First-principles data

compound; space group; method; heat capacity at constant volume (50 K) [J/(mol K)]; heat capacity at constant volume (100 K) [J/(mol K)]; heat capacity at constant volume (200 K) [J/(mol K)]; heat capacity at constant volume (298 K) [J/(mol K)]; heat capacity at constant volume (600 K) [J/(mol K)]; heat capacity at constant volume (1000 K) [J/(mol K)]
tetragonal NdBi₂O₄I; P4/mmm; r2SCAN; 56.0; 100.0; 151.2; 173.6; 192.0; 196.8